TaNbRu2 (P4/mmm) by revPBE → unit-cell volume 65.20 Å³, number of formula units Z 1
ZrGa (R-3m) by r2SCAN meta-GGA → unit-cell volume (hexagonal axes) 1109 Å³, number of atoms in the cell 60, volume per atom 18.49 Å³
Fe6BSi2 (P-62m) by PET-OMat-S (machine-learned potential) → unit-cell volume 96.26 Å³, number of atoms in the cell 9
SrGaGeH (P3m1) by DFT (PBE) → unit-cell volume 79.34 Å³, number of atoms in the cell 4
Mg5Ag2Ga12 (C2/m) by r2SCAN meta-GGA → unit-cell volume 700.7 Å³, number of formula units Z 2, volume per atom 18.44 Å³
lawrencite (FeCl2) by revPBE+D3 (remark: D3 may have made this false) → unit-cell volume (hexagonal axes, Z = 3) 181.4 Å³, volume per atom 20.16 Å³
NaCl-type BaS by PBEsol+D3(BJ) → unit-cell volume 245.0 Å³, number of formula units Z 4
Sc3HfCu2 (P4/mmm) by PET-OMat-S (machine-learned potential) → unit-cell volume 114.9 Å³, number of atoms in the cell 6
LiFeP (P4/nmm) by r2SCAN meta-GGA → unit-cell volume (Z = 2) 83.88 Å³
HfCu (Pm-3m) by MACE-MPA-0 (machine-learned potential) → unit-cell volume (Z = 1) 33.72 Å³
NiAlGa (Amm2) by r2SCAN+rVV10 → unit-cell volume 177.3 Å³, number of formula units Z 4
Be2SnGeAs4 (I-4) by r2SCAN meta-GGA → unit-cell volume 336.8 Å³, number of atoms in the cell 16
BaSb3 (P21/c) by HSE06 hybrid DFT → unit-cell volume (16 atoms) 589.2 Å³, volume per atom 36.83 Å³
Heusler ZrPd2In by HISS → unit-cell volume 283.1 Å³, number of atoms in the cell 16
PdAgO2 (P63/mmc) by DFT-LDA → unit-cell volume 102.0 Å³, number of formula units Z 2
BaOsAsO6 (P312) by HSE06 hybrid DFT (remark: not the ground state) → unit-cell volume 129.4 Å³, number of atoms in the cell 9
Ba2MnIF5 (C2/m) by r2SCAN meta-GGA → unit-cell volume (18 atoms) 375.8 Å³
Li3Ba2TaN4 (C2/c) by r2SCAN meta-GGA → unit-cell volume 616.8 Å³, number of formula units Z 4
CdSn12Te10S3 (R3) by r2SCAN meta-GGA → unit-cell volume (hexagonal axes, 78 atoms) 2431 Å³
WNi14Cu (P4/mmm) by r2SCAN meta-GGA → unit-cell volume (16 atoms) 173.8 Å³
Li2SnF6 (P-31m) by r2SCAN meta-GGA → unit-cell volume 95.63 Å³, number of atoms in the cell 9
CaSi2 (I4/mmm) by PBE+D3(BJ) → unit-cell volume (Z = 2) 132.2 Å³
AgMgGaSe3 (Cm) by r2SCAN+rVV10 → unit-cell volume 300.8 Å³, number of formula units Z 2, volume per atom 25.07 Å³
Sc2YN3 (P-3m1) by PET-MAD-S 1.6 (machine-learned potential) → unit-cell volume 74.35 Å³, number of formula units Z 1, volume per atom 12.39 Å³